First-principles data

| compound | space group | case | functional | RPA-corrected E_f(V_O) [eV] |
|---|---|---|---|---|
| GaSiO3 | #162 | neutral O vacancy (V_O) | r2SCAN with the RPA's correction | 6.18 |